Ba1 Ca1 Cl6 Sn1 (P-31c, trigonal) by r2SCAN+rVV10 -> ⟨q_Bader⟩(Ba) 1.65 e, ⟨q_Bader⟩(Ca) 1.60 e, ⟨q_Bader⟩(Sn) 1.36 e, ⟨q_Bader⟩(Cl) -0.77 e
P in place of Si at the interface of SiO2 on Si(111), graded model, 1.95×10¹⁴ per cm² by r2SCAN (remark: a nearly equal site gives another shift; energies inside the oxide are probably several eV too high; an idealized interface; this method failed its lab check) -> energy difference ΔE (O site in the bulk-like region of SiO2 minus main interfacial site) 1.06 eV